Task: estimate the r2SCAN meta-GGA result for LaHfCuAs3 (space group P2_1/m).
Answer: interband ε2 (3 eV) 11 and interband ε2 (5 eV) 9.2